First-principles data

| Compound | Space group | Functional | Mean interatomic distance between sulfur and its 2 nearest neighbouring atoms [Å] |
|---|---|---|---|
| Se₃S₅ | P1 | rev-vdW-DF2 | 2.196 |